DFT results

MS-PBEl gives NpCo2 (Fd-3m) (remark: another spin order may be lower) a total magnetic moment per formula unit of 1.79 μB.
r²SCAN predicts that Sc2SbS (P63/mmc) has a total magnetic moment per formula unit of 0.00 μB.
HSEsol predicts that BaYTiN3 (C2/c) has a total magnetic moment per formula unit of 0.00 μB.
r2SCAN+U gives BaFe2O4 (R-3m) a total magnetic moment per formula unit of 2.50 μB.
r²SCAN gives Sc6PtZn3 (P2_1/m) a total magnetic moment per formula unit of 0.82 μB.
LDA predicts that ScFePt2 (C2/m) (remark: another spin order may be lower) has a total magnetic moment per formula unit of 2.77 μB.
LDA (VWN) gives NbCo5 (P-62m) (remark: another spin order may be lower) a total magnetic moment per formula unit of 3.6 μB.
r²SCAN gives Li5Ca3MnN6 (P31m) a total magnetic moment per formula unit of 0.00 μB.
r²SCAN gives FePd4Au3 (P4/mmm) a total magnetic moment per formula unit of 4.10 μB.
r2SCAN+U gives SrTi2Nb2O6 (P4/mmm) a total magnetic moment per formula unit of 0.00 μB.
r2SCAN+rVV10 gives Ba3NTe (Pm-3m) a total magnetic moment per formula unit of 0.00 μB.
r²SCAN predicts that PdHf3O8 (P2) has a total magnetic moment per formula unit of 0.00 μB.
r2SCAN+rVV10 predicts that defect chalcopyrite CdGa2Te4 has a total magnetic moment per formula unit of 0.00 μB.
r2SCAN+U gives Ra5Mn2O9 (Imm2) a total magnetic moment per formula unit of 0.00 μB.
HSE gives SmZnAsO (P4/nmm) (remark: 4f moments left out) a total magnetic moment per formula unit of 0.00 μB.
r2SCAN+D3(BJ) predicts that HfTiVS6 (P312) (remark: another spin order may be lower) has a total magnetic moment per formula unit of 1.00 μB.